| compound | symmetry | functional | film's extinction coefficient k at 633 nm | film's refractive index n at 633 nm |
|---|---|---|---|---|
| SrBi2O6 | P-31m | r²SCAN+rVV10 with the gap of HSE06, with independent particles | 0.00 | 2.09 |
| TiSn2GeO6 | R3m | r²SCAN with the gap of HSE06, with independent particles | 0.00 | 2.60 |